Crystal, Space group, Method, Result
Li₇Nb₁₂O₂₄, P-1, SG4, unit-cell volume 463.1 Å³; number of atoms in the cell 43; volume per atom 10.77 Å³
In5GaNP4As, R3, HSE06 hybrid DFT, conventional cell volume (hexagonal axes) 833.5 Å³; number of formula units Z 3
manganese gallate (MnGa₂O₄), Fd-3m, DFT (PBE), volume of the unit cell 622.0 Å³; number of atoms in the cell 56
Ca2HgO3, Immm, r²SCAN+D3(BJ), cell volume V (12 atoms) 165.0 Å³; volume per atom 13.75 Å³
copper(II) orthovanadate (Cu₃V₂O₈), P-1, HSE06 hybrid DFT, conventional cell volume (13 atoms) 166.0 Å³
Li(N2H4)(BH4), Cc, r²SCAN+rVV10, conventional cell volume (96 atoms) 742.1 Å³
DyRhIn₅, P4/mmm, DFT (PBEsol), unit cell volume 155.6 Å³; number of atoms in the cell 7
RbIF₆, R-3m, AM05, cell volume (hexagonal axes) 448.8 Å³; number of atoms in the cell 24
LuCu₂GaS₄, I-4, HSE06 hybrid DFT, unit cell volume (16 atoms) 334.2 Å³
BaFeO3, Pnnm, r²SCAN+U, conventional cell volume (20 atoms) 269.8 Å³
BaRuIrAs₂, I-4m2, HSE06 hybrid DFT, volume of the unit cell 213.1 Å³; number of atoms in the cell 10
B4PAsSb2, Amm2, r2SCAN meta-GGA, cell volume V (Z = 2) 243.8 Å³
MgHgZnO3, P3m1, MACE-MPA-0 (machine-learned potential), cell volume V (Z = 1) 84.38 Å³; volume per atom 14.06 Å³
Ta₅Ga₃, I4/mcm, r2SCAN meta-GGA, conventional cell volume 530.9 Å³; number of formula units Z 4
hexaindium heptasulfide (In₆S₇), P2₁/m, RPBE, volume of the conventional unit cell (Z = 2) 661.4 Å³
Y₃LuCo₄, Cm, r²SCAN+SOC, volume of the unit cell 314.5 Å³; number of atoms in the cell 16
Mg₂OsCu₃, R-3m, r2SCAN meta-GGA, "unit-cell volume (hexagonal axes, Z = 3) 261.7 Å³"
ZrCoPtIn, F-43m, r2SCAN meta-GGA, unit cell volume 273.0 Å³; number of formula units Z 4
Mg₃Zn₂Ag₃, P-62m, DFT (PBEsol), cell volume 139.3 Å³; number of atoms in the cell 8
AuZnInSe₃, Cm, MACE-MPA-0+D3(BJ) (machine-learned potential), unit-cell volume (12 atoms) 310.1 Å³; volume per atom 25.84 Å³
Sr₄Al₅Cd, Amm2, HSE06 hybrid DFT, unit-cell volume 597.8 Å³; number of formula units Z 2
FeVSi22O48, P1, r2SCAN meta-GGA, volume of the unit cell (Z = 1) 927.4 Å³; volume per atom 12.88 Å³
Ba2Ni3Al9, C2/c, r2SCAN meta-GGA, cell volume V 1004 Å³; number of atoms in the cell 56; volume per atom 17.92 Å³
ZnCdIn₄O₈, F-43m, DFT (PBE), cell volume 778.8 Å³; number of atoms in the cell 56; volume per atom 13.91 Å³